Computed values

Crystal & Symmetry & Theory & Result \\
\hline
Ni₃O₆Pb & C2/m & r2SCAN+rVV10 & volume of the conventional unit cell 242.0 Å³; number of atoms in the cell 20 \\
CsRbV2As4 & F-43m & DFT (PBEsol) & volume of the conventional unit cell 1138 Å³; number of formula units Z 4 \\
Mo₄W₅ & P3̄m1 & PET-OMat-S (machine-learned potential) & volume of the conventional unit cell 144.0 Å³; number of formula units Z 1 \\
C14H10N2 & P21/c & r2SCAN+D3(BJ) & volume of the conventional unit cell (Z = 2) 465.6 Å³ \\
Mo₂Si₂TiV₃ & C2 & DFT (r2SCAN) & volume of the conventional unit cell (Z = 2) 219.7 Å³; volume per atom 13.73 Å³ \\
Ga₁₀HfMn₂Sr & Pmmm & MACE-MPA-0 (machine-learned potential) & volume of the conventional unit cell (14 atoms) 255.5 Å³ \\
CNNbV & P3m1 & PET-OMat-S (machine-learned potential) & volume of the conventional unit cell (Z = 1) 40.05 Å³; volume per atom 10.01 Å³ \\
BrCaH & P6₃/mmc & SCAN & volume of the conventional unit cell (6 atoms) 114.0 Å³ \\
D1a MoNi₄ & - & DFT (LDA) & volume of the conventional unit cell 109.4 Å³; number of atoms in the cell 10 \\
As₂Cd₂Sr & P3̄m1 & DFT (r2SCAN) & volume of the conventional unit cell 129.3 Å³; number of formula units Z 1 \\
InMg₂NaSe₄ & I4̄2m & DFT (r2SCAN) & volume of the conventional unit cell (Z = 2) 452.5 Å³; volume per atom 28.28 Å³ \\
CoIr₇Sc₄ & C2/m & DFT (PBEsol) & volume of the conventional unit cell (24 atoms) 382.3 Å³ \\